Computed values

We ran DFT (PBEsol) on ordered TiTa0.5Nb0.5Si4 in Cm and found that its unit cell volume (24 atoms) is 342.0 Å³ and its volume per atom is 14.25 Å³.
We ran DFT (PBEsol) on molybdenum monoarsenide in I41md and found that its unit cell volume is 127.3 Å³ and its number of atoms in the cell is 8.
When ordered Hg0.2Cd0.8Te in R3m is calculated with Stillinger-Weber (force field), the unit cell volume (hexagonal axes) is 1018 Å³ and the number of atoms in the cell is 30.
When ordered Hf2In0.5Ga0.5C in P-6m2 is calculated with r2SCAN-L, the unit cell volume is 135.2 Å³ and the number of atoms in the cell is 8.
We ran PET-OMat-S (machine-learned potential) on Re3Cr3Pt2 in Amm2 and found that its unit cell volume is 225.3 Å³ and its number of atoms in the cell is 16.
When Cu2FeHfS4 in P-4m2 is calculated with DFT (r2SCAN), the unit cell volume is 155.5 Å³, the number of formula units Z is 1 and the volume per atom is 19.44 Å³.
When BaAu3Ga in P4/nmm is calculated with DFT (r2SCAN), the unit cell volume (Z = 2) is 237.1 Å³.
When Cd8S5Te3 in P3m1 is calculated with PET-MAD-S 1.6 (machine-learned potential), the unit cell volume is 459.0 Å³, the number of formula units Z is 1 and the volume per atom is 28.69 Å³.
We ran DFT (PBEsol) on Na2LiZr3Rh3Sn3 in Imm2 and found that its unit cell volume (Z = 2) is 414.4 Å³.
We ran DFT (PBEsol) on KAg3ZrS4 in P-43m and found that its unit cell volume (9 atoms) is 234.9 Å³.
We ran DFT (PBEsol) on Ti2SiGe in Pm and found that its unit cell volume is 60.19 Å³ and its number of formula units Z is 1.
We ran DFT (r2SCAN) on CaPt4Si3 in P4/mmm and found that its unit cell volume (8 atoms) is 132.5 Å³.
When Na3Au5S4 in Ccc2 is calculated with DFT (r2SCAN), the unit cell volume is 1103 Å³ and the number of atoms in the cell is 48.
When LaCu2Au4 in P42/ncm is calculated with DFT (r2SCAN), the unit cell volume is 1023 Å³, the number of formula units Z is 8 and the volume per atom is 18.27 Å³.
When CuPd2 in I4/mmm is calculated with EAM (force field), the unit cell volume is 83.50 Å³, the number of atoms in the cell is 6 and the volume per atom is 13.92 Å³.
When Sc2CoIn in P4/mmm is calculated with DFT (r2SCAN), the unit cell volume (Z = 1) is 76.44 Å³ and the volume per atom is 19.11 Å³.
We ran DFT (r2SCAN) on Ba3Sn2Ge2 in Immm and found that its unit cell volume is 483.6 Å³ and its number of atoms in the cell is 14.
We ran DFT (r2SCAN) on TaAg2In in F-43m and found that its unit cell volume (Z = 4) is 294.7 Å³ and its volume per atom is 18.42 Å³.
We ran DFT (PBEsol) on LaYO4 in P1 and found that its unit cell volume (Z = 2) is 166.3 Å³.
We ran MACE-MPA-0 (machine-learned potential) on Ru3Ir2Co in P-3m1 and found that its unit cell volume (6 atoms) is 82.50 Å³.
When In2Ga4AsP3Sb2 in C2 is calculated with PET-OMAD-S (machine-learned potential), the unit cell volume (24 atoms) is 596.0 Å³.
We ran hybrid DFT (HSE06) on PbSnSSe in P2/m and found that its unit cell volume (Z = 2) is 217.0 Å³.
We ran DFT (PBEsol) on KSrNbSbO6 in F-43m and found that its unit cell volume is 545.3 Å³ and its number of atoms in the cell is 40.
We ran DFT (PBEsol) on CsGeI3 in R3m and found that its unit cell volume (hexagonal axes) is 607.6 Å³, its number of atoms in the cell is 15 and its volume per atom is 40.51 Å³.
We ran DFT (r2SCAN) on ScCo2P2 in I4/mmm and found that its unit cell volume (10 atoms) is 126.5 Å³ and its volume per atom is 12.65 Å³.
When NbMo3 in P4/mmm is calculated with DFT (r2SCAN), the unit cell volume is 64.56 Å³, the number of formula units Z is 1 and the volume per atom is 16.14 Å³.
We ran DFT (r2SCAN) on cobalt antimony sulfide in P21/c and found that its unit cell volume (12 atoms) is 203.7 Å³ and its volume per atom is 16.97 Å³.
We ran PET-MAD-S 1.6 (machine-learned potential) on Na6AsBi in P-6m2 and found that its unit cell volume (Z = 1) is 222.0 Å³ and its volume per atom is 27.75 Å³.
When WSiO4 in I41/amd is calculated with r2SCAN+U, the unit cell volume (24 atoms) is 253.4 Å³ and the volume per atom is 10.56 Å³.
We ran DFT (r2SCAN) on Ba6Pt2Zn in P-31m and found that its unit cell volume is 421.9 Å³, its number of atoms in the cell is 9 and its volume per atom is 46.88 Å³.
When CoNiO2 in R-3m is calculated with rigid-ion Morse (force field), the unit cell volume (hexagonal axes, 12 atoms) is 112.4 Å³.
When Sr2SnO4 in Cmce is calculated with DFT (r2SCAN), the unit cell volume (Z = 4) is 416.1 Å³.